Calculated properties

Fe3W(PO4)6 in R3 by r²SCAN+U → formation energy -2.08 eV/atom
alunite (KAl3(SO4)2(OH)6) by B3LYP → shear modulus of a randomly oriented polycrystal 43.8 GPa, polycrystalline Young's modulus E 103 GPa, isotropic transverse contraction ratio 0.174, elastic modulus C11 170 GPa, elastic modulus C12 41.9 GPa, elastic modulus C13 17.9 GPa
(121)-oriented Pd3PtS4 surface in P4_2/m, S termination above S and Pt by DFT (r2SCAN) → surface energy σ 0.95 J/m^2
C2H2N8O3Pb in C2/c, electrons by HSE06 + spin-orbit coupling → S at carrier concentration 1e+18 cm⁻³ and T = 900 K -749 μV/K, S at carrier concentration 1e+19 cm⁻³ and T = 900 K -551 μV/K, S at carrier concentration 1e+20 cm⁻³ and T = 900 K -353 μV/K, S at carrier concentration 1e+21 cm⁻³ and T = 900 K -156 μV/K